Simulation summary

HfO4Si (Cmmm, no. 65) | DFT (PBEsol) | unit-cell volume (12 atoms): 121.2 Å³
Sn3Si5Ge4 (P31m) | DFT (PBEsol) | unit-cell volume (Z = 1): 291.2 Å³